First-principles data

Formula, Functional, Result
1L-Mo₀.₅W₀.₅Se₂/1L-MoSeS, r²SCAN+rVV10 with HSE06 band edges, CBO (Mo₀.₅W₀.₅Se₂ − MoSeS) 0.653 eV
1L-CdCl₂/1L-In2Se3-up, r²SCAN+rVV10 with HSE06 band edges, CBO (CdCl₂ − In₂Se₃-up) 1.84 eV
1L-Bi₂Se₃/1L-GaS, r²SCAN+rVV10 with HSE06 band edges, CBO (Bi₂Se₃ − GaS) -1.87 eV
1L-CH/1L-WSi₂N₄, r²SCAN+rVV10 with HSE06 band edges, CBO (CH − WSi₂N₄) 1.92 eV